Simulation summary

Ca (111) [Fm-3m] deposited on ThO₂ (111) [Fm-3m], fit 2 was studied in r2SCAN+rVV10 with HSE06 band edges (remark: this method failed a lab check: a barrier's change between two metals on one substrate), where its n-type Schottky barrier equals 1.02 eV and its p-type Schottky barrier equals 5.01 eV.

Within r²SCAN, ZnY₂B₂ in Cmmm is found to have a mean atoms-in-molecules (AIM) basin volume for Y of 15.4 Å^3, a mean atoms-in-molecules (AIM) basin volume for Zn of 25.0 Å^3 and a mean atoms-in-molecules (AIM) basin volume for B of 13.5 Å^3.